First-principles data

DFT-PBE gives C15 LaMg2 [Fd-3m] a unit-cell volume of 679.3 Å³ and a number of atoms in the cell of 24.
DFT (r2SCAN) gives PTeO5 [Pnma, no. 62] a conventional cell volume (Z = 4) of 362.9 Å³.
PET-OMat-S (machine-learned potential) predicts that ZrTiSi4 [F222] has a conventional cell volume of 372.8 Å³ and a number of formula units Z of 4.
hybrid DFT (HSE06) predicts that Ni4TiSi3 [Cmm2, no. 35] has a volume of the conventional unit cell of 186.5 Å³ and a number of formula units Z of 2.
DFT-PBEsol predicts that LiCuGa2S4 [Fmm2, no. 42] has a cell volume V (Z = 4) of 600.4 Å³.
vdW-DF-cx predicts that PbZnSSe [R3m] has a unit-cell volume (hexagonal axes, 12 atoms) of 343.3 Å³.
r2SCAN+rVV10 gives TlFeSbBr6 [P-1] a unit-cell volume (Z = 2) of 574.2 Å³.
DFT-PBE gives ScIn2AlO6 [R3, no. 146] a cell volume V (hexagonal axes) of 350.8 Å³ and a number of atoms in the cell of 30.
N12 gives CaScCu2Ga2 [P-3m1] a unit-cell volume (Z = 1) of 108.5 Å³.
DFT (r2SCAN) gives In4AsSb3 [Pmm2, no. 25] a conventional cell volume of 267.9 Å³ and a number of formula units Z of 1.
DFT-PBEsol predicts that CdMg3SeTe2S [Pmm2, no. 25] has a unit cell volume of 230.8 Å³ and a number of formula units Z of 1.
r2SCAN+D3(BJ) predicts that TiSn3S8 [P2/m] has a volume of the conventional unit cell of 265.8 Å³ and a number of formula units Z of 1.
PET-OMat-S (machine-learned potential) gives Y2Ni2GeSi [P-6m2, no. 187] a cell volume V of 109.1 Å³ and a number of formula units Z of 1.
r2SCAN+D4 gives Sb2Te2S [R-3m, no. 166] a unit cell volume (hexagonal axes, Z = 3) of 453.0 Å³.
PET-MAD (a learned potential that was trained on r2SCAN), at its own relaxed structure and not DFT's predicts that B32 lithium aluminide has a unit cell volume of 254.2 Å³, a number of formula units Z of 8 and a volume per atom of 15.89 Å³.
r2SCAN+U predicts that AcCrO3 [Pm-3m, no. 221] has a cell volume of 61.15 Å³ and a number of formula units Z of 1.
DFT-PBE predicts that WSeO6 [P4/mmm, no. 123] has a volume of the conventional unit cell (Z = 1) of 114.8 Å³ and a volume per atom of 14.35 Å³.
DFT (r2SCAN) gives Sr7MgBe13As14 [P3] a volume of the unit cell of 684.6 Å³ and a number of formula units Z of 1.
r2SCAN+rVV10 predicts that YNi2Ge2 [I4/mmm, no. 139] has a volume of the conventional unit cell (Z = 2) of 157.4 Å³.
DFT (r2SCAN) predicts that CrSO4 [C2/c, no. 15] has a volume of the conventional unit cell of 325.3 Å³ and a number of formula units Z of 4.
PET-OMAD-S (machine-learned potential) predicts that Mg2SnGeP4 [I-4] has a unit-cell volume of 373.8 Å³ and a number of atoms in the cell of 16.
r2SCAN+rVV10 gives Li3AuO3 [P4_2/mnm, no. 136] a conventional cell volume (28 atoms) of 291.8 Å³.
PET-OMat-S (machine-learned potential) gives TaNbS8 [P422, no. 89] a unit cell volume of 186.4 Å³, a number of formula units Z of 1 and a volume per atom of 18.64 Å³.
DFT (r2SCAN) gives K2NaBi [F-43m, no. 216] a unit cell volume of 558.0 Å³ and a number of formula units Z of 4.
DFT (LDA) gives Ba3Y [P-6m2] a conventional cell volume of 174.0 Å³ and a number of formula units Z of 1.
PET-MAD-S 1.6 (machine-learned potential) gives Mg2AgPd2Sn [C2/m, no. 12] a unit cell volume (12 atoms) of 204.3 Å³.
DFT (r2SCAN) predicts that Ru2PtNi [P4mm, no. 99] has a unit cell volume of 53.01 Å³ and a number of atoms in the cell of 4.
PET-OMat-S (machine-learned potential) gives TiSn3S6Se2 [C2, no. 5] a volume of the unit cell of 583.4 Å³, a number of atoms in the cell of 24 and a volume per atom of 24.31 Å³.
SevenNet-0 (machine-learned potential) gives Pt3ZnS4O2 [Amm2, no. 38] a volume of the unit cell (20 atoms) of 320.7 Å³ and a volume per atom of 16.04 Å³.
DFT (r2SCAN) gives HfTi2O [Cmmm, no. 65] a unit cell volume of 116.0 Å³ and a number of atoms in the cell of 8.
PET-OMat-S (machine-learned potential) predicts that Hf4ZrRh [P4/mmm, no. 123] has a unit cell volume (6 atoms) of 124.9 Å³ and a volume per atom of 20.81 Å³.
r2SCAN+rVV10 predicts that BaMgIr [P4/nmm, no. 129] has a volume of the conventional unit cell of 148.6 Å³ and a number of atoms in the cell of 6.